crystal	space group	theory	result
lithium zirconium phosphide (Li2ZrP2)	P-3m1	DFT (r2SCAN)	field gradient's asymmetry (P) 0.00
Sr-Mg-Ga-Al compound SrMgGa2Al2	P-3m1	DFT (r2SCAN)	field gradient's asymmetry (Ga) 0.00; quadrupole coupling size (Ga) 17.7 MHz; highest NQR line (Ga) 8.87 MHz; field gradient Vzz (Al) 1.55 ×10²¹ V/m²; field gradient's asymmetry (Al) 0.00; quadrupole coupling size (Al) 5.48 MHz
Hf-Rh-Ir-In compound HfRhIrIn	I-4m2	DFT (r2SCAN)	field gradient's asymmetry (Hf) 0.00; field gradient's asymmetry (Rh) 0.00
Ta-Pd-Pt compound TaPd6Pt	I4/mmm	DFT (r2SCAN)	field gradient's asymmetry (Ta) 0.00